Calculated properties

U2N2Te (space group I4/mmm) | r2SCAN+rVV10 | cell volume (Z = 2): 191.4 Å³
SrCaPt$_{2}$SiGe$_{5}$ (space group Amm2) | r2SCAN meta-GGA | cell volume: 396.4 Å³ | number of formula units Z: 2
Ge$_{3}$Si$_{2}$C$_{3}$ (space group Amm2) | PET-OMAD-S (machine-learned potential) | cell volume: 225.8 Å³ | number of atoms in the cell: 16
cobalt carbonate (space group R-3c) | revPBE+D3 (remark: D3 may have made this false) | cell volume (hexagonal axes): 282.6 Å³ | number of formula units Z: 6
Na$_{3}$PS$_{2}$Se$_{2}$ (space group P2$_{1}$) | MACE-MPA-0 (machine-learned potential) | cell volume (16 atoms): 380.0 Å³
PbZnF$_{6}$ (space group R-3) | r2SCAN meta-GGA | cell volume (hexagonal axes): 331.4 Å³ | number of atoms in the cell: 24
MgZn$_{2}$Se$_{2}$Te (space group P3m1) | DFT (PBEsol) | cell volume: 152.8 Å³ | number of atoms in the cell: 6
CaAg$_{2}$SnSSe$_{3}$ (space group P1) | DFT (PBEsol) | cell volume: 198.7 Å³ | number of atoms in the cell: 8 | volume per atom: 24.83 Å³